First-principles data

Formula & Symmetry & Method & Result \\
\hline
MgHg2Zn3S6 & P3m1 & PET-OMAD-S+D3(BJ) (machine-learned potential) & Hill-averaged shear modulus GH 20.71 GPa; isotropic Young's modulus in the Voigt–Reuss–Hill (VRH) scheme 56.56 GPa; elastic constant C11 95.74 GPa; elastic constant C12 56.86 GPa; elastic constant C13 50.30 GPa; elastic constant C33 127.2 GPa \\
Sc4Al3InO12 & P-1 & SevenNet-0+D3(BJ) (machine-learned potential) & Hill-averaged shear modulus GH 92.23 GPa; isotropic Young's modulus in the Voigt–Reuss–Hill (VRH) scheme 238.5 GPa; maximum phonon frequency at Γ (simulation cell) 718.0 cm⁻¹; Poisson's ratio (Hill) 0.293; speed of sound (longitudinal, polycrystalline) 8.193 km/s; vt (polycrystal) 4.433 km/s \\
tetragonal Zn-Nb-Au compound Zn3NbAu4 & P4/mmm, #123 & PET-MAD-S 1.6 (machine-learned potential) & Hill-averaged shear modulus GH 28.35 GPa; isotropic Young's modulus in the Voigt–Reuss–Hill (VRH) scheme 79.01 GPa; elastic constant C11 154.2 GPa; elastic constant C12 104.1 GPa; elastic constant C13 119.2 GPa; elastic constant C33 125.1 GPa \\
orthorhombic Nb2Hf2CN2 & Imm2, #44 & PET-OMAD-S (machine-learned potential) & Hill-averaged shear modulus GH 128.3 GPa; isotropic Young's modulus in the Voigt–Reuss–Hill (VRH) scheme 324.3 GPa; Poisson's ratio (Hill) 0.264; speed of sound (longitudinal, polycrystalline) 6.025 km/s; vt (polycrystal) 3.414 km/s; ΘD (elastic) 486.2 K \\
trigonal KCsGe2Sb2 & P3m1, #156 & PET-OMat-S (machine-learned potential) & Hill-averaged shear modulus GH 13.95 GPa; isotropic Young's modulus in the Voigt–Reuss–Hill (VRH) scheme 34.82 GPa; elastic constant C11 44.24 GPa; elastic constant C12 15.62 GPa; elastic constant C13 12.20 GPa; elastic constant C33 39.54 GPa \\
cubic Nb-Co compound Nb7Co & Pm-3, #200 & MACE-MPA-0 (machine-learned potential) & Hill-averaged shear modulus GH 40.53 GPa; isotropic Young's modulus in the Voigt–Reuss–Hill (VRH) scheme 112.5 GPa; elastic constant C11 254.2 GPa; elastic constant C12 122.7 GPa; elastic constant C44 29.01 GPa; Poisson's ratio (Hill) 0.387 \\
orthorhombic Nb-W-Mo compound Nb3W5Mo8 & Cmmm, #65 & SevenNet-l3i5 (machine-learned potential) & Hill-averaged shear modulus GH 57.10 GPa; isotropic Young's modulus in the Voigt–Reuss–Hill (VRH) scheme 159.2 GPa; Poisson's ratio (Hill) 0.394 \\
trigonal rubidium lithium manganese hydride Rb2LiMnH6 & P-3m1, #164 & PET-OMat-S (machine-learned potential) & Hill-averaged shear modulus GH 8.15 GPa; isotropic Young's modulus in the Voigt–Reuss–Hill (VRH) scheme 20.63 GPa; elastic constant C11 41.49 GPa; elastic constant C12 10.51 GPa; elastic constant C13 -2.64 GPa; elastic constant C33 40.41 GPa \\
orthorhombic zirconium nickel germanide Zr3Ni4Ge4 & Immm, #71 & PET-OMat-S (machine-learned potential) & Hill-averaged shear modulus GH 77.70 GPa; isotropic Young's modulus in the Voigt–Reuss–Hill (VRH) scheme 198.7 GPa; Poisson's ratio (Hill) 0.279; speed of sound (longitudinal, polycrystalline) 5.657 km/s; vt (polycrystal) 3.133 km/s; ΘD (elastic) 419.1 K \\
Cd2ZnSeSTe & C2 & Stillinger-Weber (force field) & Hill-averaged shear modulus GH 29.86 GPa; isotropic Young's modulus in the Voigt–Reuss–Hill (VRH) scheme 76.59 GPa; maximum phonon frequency at Γ (simulation cell) 405.5 cm⁻¹; mixing energy relative to Cd2ZnS2Te and Cd2ZnSe2Te in the Imm2 structure 1.347 meV atom⁻¹; Poisson's ratio (Hill) 0.283; speed of sound (longitudinal, polycrystalline) 4.253 km/s \\
tetragonal Mn-Ru-Co compound Mn14RuCo & P4/mmm, #123 & MACE-MPA-0 (machine-learned potential) & Hill-averaged shear modulus GH 69.50 GPa; isotropic Young's modulus in the Voigt–Reuss–Hill (VRH) scheme 177.2 GPa; elastic constant C11 259.4 GPa; elastic constant C12 24.79 GPa; elastic constant C13 111.1 GPa; elastic constant C33 169.8 GPa \\
tetragonal cesium potassium calcium arsenide CsKCa2As2 & P4mm, #99 & PET-OMAD-S+D3(BJ) (machine-learned potential) & Hill-averaged shear modulus GH 10.06 GPa; isotropic Young's modulus in the Voigt–Reuss–Hill (VRH) scheme 26.59 GPa; elastic constant C11 46.00 GPa; elastic constant C12 9.53 GPa; elastic constant C13 18.29 GPa; elastic constant C33 39.67 GPa \\